Simulation summary

| compound | symmetry | functional | remark | result |
|---|---|---|---|---|
| barium lutetium hafnium oxide (Ba4Lu2Hf4O15) | P2_1 | HSE06 | - | total spin moment per formula unit 0.00 μB |
| AgAlSeS | Cc | r2SCAN | - | magnetic moment per formula unit 0.00 μB |
| VMo4B15 | P-6m2 | PBE | - | net magnetic moment 0.00 μB per formula unit |
| tin vanadium iodide (SnV2I6) | P-3m1 | r2SCAN+rVV10 | the magnetic order is undecided | magnetic moment per formula unit 6.00 μB |
| manganese titanium oxide (Mn2TiO5) | Cmc2_1 | r2SCAN+U | - | net moment per formula unit 8.0 μB |
| Sn3SbI5Cl4 | P-1 | HSE06+D3 | - | magnetic moment per formula unit 0.00 μB |
| MgVSiO4 | P4_122 | r2SCAN | - | magnetic moment 0.00 μB/formula unit |
| Mg3FeO4 | Pm-3m | LAK | other calculations of this phase find no net moment | net magnetic moment 4.0 μB/formula unit |
| Ti2Mn2VFeAl2 | P-4m2 | PBEsol | doubtful; another spin order may be lower | net moment per formula unit 0.67 μB |
| In4SbAs3 | Pmn2_1 | r2SCAN+rVV10 | - | net magnetic moment 0.00 μB/formula unit |
| holmium chromium oxide (Ho2CrO6) | I4_1/acd | r2SCAN | 4f moments left out | net moment per formula unit 0.00 μB |
| strontium cadmium oxide (SrCd3O4) | R-3m | HSE06 | - | magnetic moment 0.00 μB per formula unit |
| Li4(HF2)F3 | P-6m2 | PBE | - | magnetic moment 0.00 μB per formula unit |
| Ta2VRh intermetallic | P4/mmm | r2SCAN | - | total magnetic moment per formula unit 0.3 μB |
| epsilon-Fe3Ge | - | TASK | - | net magnetic moment per formula unit 8.06 μB |
| Eu2Te4O11 | C2/c | r2SCAN | - | magnetic moment per formula unit 12.00 μB |
| manganese zirconium oxide (MnZrO3) | R-3 | BLYP | - | magnetic moment per formula unit 0.00 μB |
| bismuth molybdenum oxide (Bi2Mo3O12) | P2_1/c | r2SCAN | - | total magnetic moment 0.00 μB/formula unit |
| D019 MoCo3 | P6_3/mmc | PBE | - | net moment 0.95 μB/formula unit |
| sodium mercury thallium antimonide (Na4HgTlSb) | R3m | PBE | - | total spin moment 0.00 μB per formula unit |
| vanadium cobalt arsenide (VCoAs) | Pnma | r2SCAN | - | magnetic moment 0.00 μB/formula unit |
| calcium lanthanum telluride (Ca4LaTe5) | R-3m | r2SCAN+rVV10 | - | total magnetic moment per formula unit 0.00 μB |
| cesium osmium fluoride (CsOsF6) | R-3 | vdW-DF-cx | other calculations of this phase find no net moment | net moment 3.00 μB/formula unit |
| ReTeS | F-43m | r2SCAN | - | net magnetic moment 0.00 μB/formula unit |